crystal & symmetry & functional & result \\
\hline
Ba$_{2}$Fe$_{13}$O$_{22}$ & No. 64 & r²SCAN+rVV10 & volume of the unit cell (Z = 4) 1628 Å³ \\
ScTaO4 & I-4m2 & vdW-DF2 & volume of the unit cell 167.8 Å³; number of atoms in the cell 12; volume per atom 13.99 Å³ \\
Pd2SbTe3 & P-3m1 & PET-OMat-S (machine-learned potential) & volume of the unit cell (12 atoms) 300.8 Å³ \\
LiCo$_{3}$O$_{6}$ & No. 12 & vdW-DF-C09 & volume of the unit cell (20 atoms) 192.0 Å³ \\
WS$_{2}$ (tungsten disulphide) & No. 194 & PET-MAD-S 1.6+D3(BJ) (machine-learned potential) & volume of the unit cell 107.8 Å³; number of atoms in the cell 6 \\
Cs3Au2Cl & P4/mmm & rMS-RPBEl & volume of the unit cell 269.5 Å³; number of atoms in the cell 6 \\
ZrAsF & No. 3 & r²SCAN+rVV10 & volume of the unit cell (60 atoms) 1020 Å³ \\
ZrPt$_{2}$Se$_{4}$Te$_{2}$ & No. 156 & HSE06+D3(BJ) & volume of the unit cell 196.9 Å³; number of atoms in the cell 9; volume per atom 21.88 Å³ \\
LaNbO$_{4}$ (lanthanum orthoniobate) & No. 125 & DFT (PBEsol) & volume of the unit cell (12 atoms) 163.0 Å³ \\
Pb3ErRhO6 & R-3c & r2SCAN meta-GGA & volume of the unit cell (hexagonal axes) 972.8 Å³; number of formula units Z 6; volume per atom 14.74 Å³ \\
Ga$_{2}$SeS & No. 160 & r²SCAN+rVV10 & volume of the unit cell (hexagonal axes) 276.4 Å³; number of formula units Z 3 \\
SrFe$_{2}$As$_{2}$ (strontium iron arsenide) & No. 139 & DFT (PBE) & volume of the unit cell (Z = 2) 189.5 Å³; volume per atom 18.95 Å³ \\
V$_{2}$Mn & No. 139 & r²SCAN+rVV10 & volume of the unit cell (Z = 2) 72.40 Å³ \\
U2IrC2 & I4/mmm & DFT (PBEsol) & volume of the unit cell 145.3 Å³; number of formula units Z 2 \\
defect pyrochlore Pb$_{4}$Ru$_{4}$O$_{13}$ & - & r2SCAN meta-GGA & volume of the unit cell 1089 Å³; number of formula units Z 4; volume per atom 12.97 Å³ \\
NbTi$_{2}$O$_{6}$ & No. 149 & SevenNet-l3i5 (machine-learned potential) & volume of the unit cell (Z = 1) 98.41 Å³ \\
MgSn$_{5}$Te$_{6}$ & No. 12 & DFT (PBEsol) & volume of the unit cell 728.5 Å³; number of formula units Z 2 \\
wurtzite MgSe & P63mc & PET-OMat-S (machine-learned potential) & volume of the unit cell (4 atoms) 107.8 Å³ \\
SrCuAsF & No. 129 & HSEsol & volume of the unit cell (8 atoms) 141.2 Å³ \\
LaCu3S3 & R-3 & r2SCAN meta-GGA & volume of the unit cell (hexagonal axes, Z = 6) 790.4 Å³ \\
stannite copper cadmium tin selenide & No. 121 & PBE+D3 & volume of the unit cell 389.0 Å³; number of formula units Z 2 \\
V$_{2}$Cu$_{5}$Ni & No. 115 & mBEEF & volume of the unit cell (8 atoms) 93.10 Å³ \\
ZrCuGe & No. 62 & DFT (PBEsol) & volume of the unit cell 189.1 Å³; number of formula units Z 4 \\
ZnGa$_{2}$GeO$_{6}$ & No. 33 & r2SCAN meta-GGA & volume of the unit cell 406.0 Å³; number of atoms in the cell 40 \\